Computed values

According to GGA-PBEsol, cubic AlCuNiIr [F-43m] has a lowest Γ-point phonon frequency excluding acoustic modes (imaginary reported as negative) of 169.6 cm-1, an electron-phonon coupling constant λ of 0.141 and an electronic mean free path at T = 300 K of 17.51 nm.
At the r²SCAN level, tetragonal RuLi<sub>2</sub>F<sub>6</sub> [P4<sub>2</sub>/mnm] shows a Ru 4d electron count per atom (filled states) of 5.6, a Ru 4d-band center vs. VBM (occupied states) of -3.92 eV, a F 2p electron count per atom (filled states) of 5.6 and a F 2p-band center vs. VBM (occupied states) of -4.75 eV.
According to MACE-MPA-0+D3(BJ) (machine-learned potential), Cu2TeBr6 [R-3] (remark: without LO-TO splitting) has an ω<sub>max</sub>(Γ) of 206 cm-1.
At the r²SCAN level, hexagonal Pd<sub>2</sub>La<sub>2</sub>SiAs [P-6m2] shows a PDOS(E<sub>F</sub>) of lanthanum 5d orbitals per eV per atom of La of 0.36, a PDOS(E<sub>F</sub>) of lanthanum 4f orbitals per eV per atom of La of 0.056, a PDOS(E<sub>F</sub>) of palladium 4d orbitals per eV per atom of Pd of 0.25, a PDOS(E<sub>F</sub>) of silicon 3p orbitals per eV per atom of Si of 0.74, a PDOS(E<sub>F</sub>) of arsenic 4s orbitals per eV per atom of As of 0.008 and a PDOS(E<sub>F</sub>) of arsenic 4p orbitals per eV per atom of As of 0.26.
At the r²SCAN level, orthorhombic CoV<sub>5</sub> [Cmmm] shows a real part of the relative permittivity at 633 nm of -4.1 and an imaginary part of the dielectric function at 633 nm of 27.
According to r2SCAN+rVV10 with HSE06 band edges, the zirconia(110) (Fm-3m)/niobium iron antimonide (110) (F-43m) interface has a valence band lineup (film measured from the substrate) of -3.18 eV and a conduction band lineup (film measured from the substrate) of 0.555 eV.
According to GGA-PBEsol, the (10-12) surface of hexagonal Ca<sub>5</sub>Sb<sub>3</sub> [P6<sub>3</sub>/mcm] has a work function of 3.31 eV.
According to r²SCAN, Ta13Mo3 [Amm2] has an absorption cross section per particle volume (C<sub>abs</sub>/V) for a small sphere immersed in water, 400 to 700 nm of 14 μm²/μm³ and an absorption cross section per particle volume (C<sub>abs</sub>/V) for a small sphere immersed in water, 700 to 1350 nm of 5.5 μm²/μm³.
According to r²SCAN, tetragonal Ga<sub>4</sub>Cu<sub>3</sub>ScY<sub>2</sub> [P-4m2] has a formation energy of -0.49 eV per atom.
According to PET-OMat-S (machine-learned potential), tetragonal Ni<sub>2</sub>CaAs<sub>2</sub> [I4/mmm] has a formation energy of -0.66 eV per atom.
At the r²SCAN level, a substitutional arsenic impurity at the tellurium site (3-fold site) in rhombohedral Bi<sub>2</sub>Te<sub>3</sub> (1 in 21) (remark: doubtful: it includes the strain energy of another functional's geometry) shows a substitution energy of 1.25 eV.
At the HSE level, a carbon–vacancy defect pair (C<sub>Si</sub>–V<sub>Si</sub>) in beta-Si<sub>3</sub>N<sub>4</sub> [P6<sub>3</sub>/m] (remark: the host may rearrange around C_Si–v_Si(-2); C_Si–v_Si can rearrange into a lower defect) shows a total magnetic moment in charge state -2 of 0 Bohr magnetons.